DFT results

r2SCAN with HSE06 band edges predicts that H(i) in Ga27As26N (space group P1) (at the allowed chemical potentials that minimize its formation energy) has a defect formation energy with EF halfway between the VBM and CBM of 0.89 eV.
r2SCAN+rVV10 with HSE06 band edges predicts that Mg on Tm's site in CsTmZnSe3 (space group Cmcm) (in the growth that favours it most) (remark: further charges may be stable) has a defect formation energy with EF halfway between the VBM and CBM of -0.38 eV.